Q: What does HSE06 give for the (0 1 0) surface plane of InAlS₃ [Cmc2₁] (S termination above S and Al, from the bulk band edges)?
A: The surface ionization potential (IP) is 7.46 eV.